DFT results

## AlTiTaO6 (No. 113)
an independent-particle absorption spectrum (r²SCAN, shifted to G0W0's gap) results
optical birefringence at 285 nm: 0.117
285 nm refractive index: 2.46
computed energy of the absorption threshold above the fundamental gap: 0.45 eV